Simulation summary

[r2SCAN] AlGa2La [C2/m]: partial DOS of La 5d states at E_F per eV and La atom = 0.29, partial DOS of La 4f states at E_F per eV and La atom = 0.047, partial DOS of Ga 4s states at E_F per eV and Ga atom = 0.009, partial DOS of Ga 4p states at E_F per eV and Ga atom = 0.087, partial DOS of Al 3p states at E_F per eV and Al atom = 0.070
[r2SCAN] Ba2IrAuZn6 [Fm-3m]: partial DOS of Ba 5d states at E_F per eV and Ba atom = 1.04, partial DOS of Ir 5d states at E_F per eV and Ir atom = 0.35, partial DOS of Au 5d states at E_F per eV and Au atom = 0.039, partial DOS of Zn 3d states at E_F per eV and Zn atom = 0.005